Calculated properties

When Fe₃Co₃Si₂ [R3m] is calculated with r²SCAN, the 50 K vibrational entropy is 4.0 J/(mol K), the 100 K vibrational entropy is 32.0 J/(mol K), the 200 K vibrational entropy is 112.0 J/(mol K), the 298 K vibrational entropy is 176.8 J/(mol K), the 600 K vibrational entropy is 306.4 J/(mol K) and the 1000 K vibrational entropy is 406.4 J/(mol K).

When La₂O₂(CN₂) [P3̄m1] is calculated with r²SCAN, the 50 K vibrational entropy is 11.2 J/(mol K), the 100 K vibrational entropy is 41.3 J/(mol K), the 200 K vibrational entropy is 103.6 J/(mol K), the 298 K vibrational entropy is 152.6 J/(mol K), the 600 K vibrational entropy is 254.1 J/(mol K) and the 1000 K vibrational entropy is 336.7 J/(mol K).

When gamma-BaP₂O₆ is calculated with r²SCAN, the 50 K vibrational entropy is 17.1 J/(mol K), the 100 K vibrational entropy is 52.2 J/(mol K), the 200 K vibrational entropy is 116.1 J/(mol K), the 298 K vibrational entropy is 168.3 J/(mol K), the 600 K vibrational entropy is 287.1 J/(mol K) and the 1000 K vibrational entropy is 390.6 J/(mol K).

When SrCu(TeO₃)₂ [C2/c] is calculated with r²SCAN, the 50 K vibrational entropy is 30 J/(mol K), the 100 K vibrational entropy is 86 J/(mol K), the 200 K vibrational entropy is 181 J/(mol K), the 298 K vibrational entropy is 255 J/(mol K), the 600 K vibrational entropy is 407 J/(mol K) and the 1000 K vibrational entropy is 529 J/(mol K).

When hcp Re is calculated with r²SCAN, the 50 K vibrational entropy is 3.5 J/(mol K), the 100 K vibrational entropy is 13.0 J/(mol K), the 200 K vibrational entropy is 27.5 J/(mol K), the 298 K vibrational entropy is 36.9 J/(mol K), the 600 K vibrational entropy is 54.0 J/(mol K) and the 1000 K vibrational entropy is 66.6 J/(mol K). Experimentally, Re (P63/mmc) has a standard entropy of 8.73 cal/(mol K) (298 K).

When Rb₂KScF₆ [P2₁/c] is calculated with r²SCAN, the 50 K vibrational entropy is 55 J/(mol K), the 100 K vibrational entropy is 134 J/(mol K), the 200 K vibrational entropy is 256 J/(mol K), the 298 K vibrational entropy is 341 J/(mol K), the 600 K vibrational entropy is 505 J/(mol K) and the 1000 K vibrational entropy is 631 J/(mol K).

When Pr2O2Se [P-3m1] is calculated with r²SCAN, the 50 K vibrational entropy is 11.5 J/(mol K), the 100 K vibrational entropy is 42.0 J/(mol K), the 200 K vibrational entropy is 97.5 J/(mol K), the 298 K vibrational entropy is 139.0 J/(mol K), the 600 K vibrational entropy is 220.5 J/(mol K) and the 1000 K vibrational entropy is 283.0 J/(mol K).

When Ba₂MgAsP [Cmc2₁] is calculated with r2SCAN+rVV10, the 50 K vibrational entropy is 26.5 J/(mol K), the 100 K vibrational entropy is 72.5 J/(mol K), the 200 K vibrational entropy is 142.5 J/(mol K), the 298 K vibrational entropy is 189.0 J/(mol K), the 600 K vibrational entropy is 274.0 J/(mol K) and the 1000 K vibrational entropy is 337.0 J/(mol K).

When Ba₄GaTaO₈ [Cmmm] is calculated with r²SCAN, the 50 K vibrational entropy is 32 J/(mol K), the 100 K vibrational entropy is 109 J/(mol K), the 200 K vibrational entropy is 252 J/(mol K), the 298 K vibrational entropy is 361 J/(mol K), the 600 K vibrational entropy is 584 J/(mol K) and the 1000 K vibrational entropy is 756 J/(mol K).

We ran r2SCAN+rVV10 on Cs₂ZrSe₃ [Cmcm] and found that its 50 K vibrational entropy is 68.4 J/(mol K), its 100 K vibrational entropy is 138.6 J/(mol K), its 200 K vibrational entropy is 228.6 J/(mol K), its 298 K vibrational entropy is 285.6 J/(mol K), its 600 K vibrational entropy is 388.2 J/(mol K) and its 1000 K vibrational entropy is 464.4 J/(mol K).

When InGeSe₃ [P3̄1m] is calculated with r2SCAN+rVV10, the 50 K vibrational entropy is 27.0 J/(mol K), the 100 K vibrational entropy is 73.5 J/(mol K), the 200 K vibrational entropy is 143.0 J/(mol K), the 298 K vibrational entropy is 189.0 J/(mol K), the 600 K vibrational entropy is 274.0 J/(mol K) and the 1000 K vibrational entropy is 337.0 J/(mol K).

When CaSnN₂ [R3̄m] is calculated with r²SCAN, the 50 K vibrational entropy is 3.2 J/(mol K), the 100 K vibrational entropy is 16.0 J/(mol K), the 200 K vibrational entropy is 48.4 J/(mol K), the 298 K vibrational entropy is 77.2 J/(mol K), the 600 K vibrational entropy is 138.4 J/(mol K) and the 1000 K vibrational entropy is 187.6 J/(mol K).